Simulation summary

Within MACE-MPA-0 (machine-learned potential), Hf2TaSn [Cmcm] is found to have a lowest zone-center optical phonon frequency (negative if imaginary) of 59.05 cm⁻¹.
Within rVV10, TiHf₃SSe₇ [P3m1] is found to have a lowest zone-center optical phonon frequency (negative if imaginary) of 15.42 cm⁻¹.
Within r2SCAN+D3(BJ), Bi₄S₄I₃Cl [Cm] is found to have a lowest zone-center optical phonon frequency (negative if imaginary) of 16.32 cm⁻¹.
Within r2SCAN+D3(BJ)-ATM, SrAgSCl [P4/nmm] is found to have a lowest zone-center optical phonon frequency (negative if imaginary) of 45.05 cm⁻¹, an average high-frequency dielectric constant of 5.106 and a zero-frequency electronic refractive index (directional average) of 2.260.
Within PET-OMat-S (machine-learned potential), CdIrZn₂ [I4̄m2] is found to have a lowest zone-center optical phonon frequency (negative if imaginary) of 68.92 cm⁻¹.
β-Ga2O3 [C2/m] was studied in PBEsol, where its lowest zone-center optical phonon frequency (negative if imaginary) equals 106.0 cm⁻¹, its average κL at room temperature equals 16.17 W m⁻¹ K⁻¹ and its mean κ_lat of the monoisotopic crystal at room temperature equals 16.32 W m⁻¹ K⁻¹. Measurements on Ga2O3 (C2/m) find a thermal conductivity of 21 W/(m K) (β).
Pb3ZnS4 [P4/mmm] was studied in HSE06, where its lowest zone-center optical phonon frequency (negative if imaginary) equals -150.9 cm⁻¹.
PtAg3 [Pm-3m] (-1% biaxial strain in the (111) plane) was studied in EAM (force field), where its lowest zone-center optical phonon frequency (negative if imaginary) equals 103.5 cm⁻¹.
Within PBEsol, CdZn₃STe₃ [R3m] is found to have a lowest zone-center optical phonon frequency (negative if imaginary) of 46.46 cm⁻¹.
Within r2SCAN, PtRhB2 [I-4m2] (at 3 GPa) is found to have a lowest zone-center optical phonon frequency (negative if imaginary) of 120.3 cm⁻¹.
ZnCd3O4 [Pmmm] was studied in MACE-MPA-0 (machine-learned potential), where its lowest zone-center optical phonon frequency (negative if imaginary) equals -106.1 cm⁻¹.
InPOTeSe2 [P1] was studied in SevenNet-l3i5 (machine-learned potential), where its lowest zone-center optical phonon frequency (negative if imaginary) equals 32.47 cm⁻¹.
Within PET-OMat-S (machine-learned potential), hcp elemental iron ((112̄0) plane strained biaxially by +0.75%) is found to have a lowest zone-center optical phonon frequency (negative if imaginary) of 235.4 cm⁻¹.
Pd₆Ge₂S [P6̄2m] was studied in MACE-MPA-0 (machine-learned potential) (remark: doubtful: it relaxed to a cell whose proportions differ from the given one's by over 8%), where its lowest zone-center optical phonon frequency (negative if imaginary) equals 49.87 cm⁻¹.
Within LDA, Cs₂ZnF₅ [P4/mmm] ((001) plane strained biaxially by -1%) is found to have a lowest zone-center optical phonon frequency (negative if imaginary) of 64.87 cm⁻¹.
Within HSE06, ZrNi₂Si₂ [I4/mmm] is found to have a lowest zone-center optical phonon frequency (negative if imaginary) of 171.8 cm⁻¹.